DFT results

* Ir1 Zr1 in Pm$\bar{3}$m, cubic: hybrid DFT (HSE06) local spin moment on Ir 0.13 μ_B